Simulation summary

Calculations on cubic spinel Ge₃N₄ with HSE06 yield a volume of the conventional unit cell of 549.5 Å³ and a number of atoms in the cell of 56.

Calculations on Ni₉Ga₂Ge (No. 164) with r²SCAN yield a volume of the conventional unit cell (12 atoms) of 132.8 Å³.

With HSE06, we obtain for Hf2In (P63/mmc) a volume of the conventional unit cell of 130.6 Å³ and a number of atoms in the cell of 6.

With PET-MAD-S 1.6 (machine-learned potential), we obtain for GaSb (No. 166) a volume of the conventional unit cell (hexagonal axes, Z = 6) of 348.6 Å³ and a volume per atom of 29.05 Å³.